Calculated properties

Compound  Symmetry  Method  Result
Cr2 Mn3 V1  P4/mmm  r2SCAN  unit cell volume (Z = 1) 83.58 Å³
Fe1 Si1 W1  F-43m  r2SCAN  conventional cell volume 167.0 Å³; number of formula units Z 4
ilmenite-type magnesium metastannate  -  PW91  volume of the unit cell (hexagonal axes) 350.1 Å³; number of atoms in the cell 30
rhombohedral cadmium metatitanate  -  r2SCAN+rVV10  unit cell volume (hexagonal axes) 351.3 Å³; number of formula units Z 6; volume per atom 11.71 Å³
wurtzite indium monoarsenide  P63mc  PBEsol  volume of the unit cell 113.0 Å³; number of formula units Z 2
Cu1 Hf1 Zr1  I4mm  MACE-MPA-0 (machine-learned potential)  unit cell volume (6 atoms) 115.4 Å³
Al5 Ge3 Sr2  P-4m2  r2SCAN  cell volume (10 atoms) 223.0 Å³
Ce1 Co4 P3 Pd1  Cmcm  r2SCAN  cell volume 501.1 Å³; number of atoms in the cell 36
Ni1 Pd1 Si1  F-43m  PBEsol  unit cell volume 169.6 Å³; number of formula units Z 4
Ba3AsBr3  Pm-3m  LDA  conventional cell volume (7 atoms) 267.8 Å³; volume per atom 38.26 Å³
LaAuO2  Pnnm  r2SCAN  unit cell volume 136.3 Å³; number of atoms in the cell 8
half-Heusler TiPdGe  -  r2SCAN+rVV10  cell volume (12 atoms) 206.2 Å³
B2SeS  P3m1  optB86b-vdW  cell volume 60.72 Å³; number of formula units Z 1; volume per atom 15.18 Å³
Cr1 Mn1 Pt6  P4/mmm  r2SCAN  cell volume 119.2 Å³; number of atoms in the cell 8
Li1 Se2 Y1  R-3m  PBEsol  volume of the unit cell (hexagonal axes) 267.0 Å³; number of atoms in the cell 12
fergusonite yttrium orthoniobate  C2/c  PBEsol  cell volume (24 atoms) 289.9 Å³